crystal	symmetry	functional	result
ScZrN2	P4/nmm	DFT-r2SCAN	unit-cell volume 93.60 Å³; number of atoms in the cell 8; volume per atom 11.70 Å³
iridium indium aluminum boride Ir$_4$In$_4$AlB	C2/m, monoclinic	PET-OMAD-S (machine-learned potential)	conventional cell volume (Z = 2) 330.8 Å³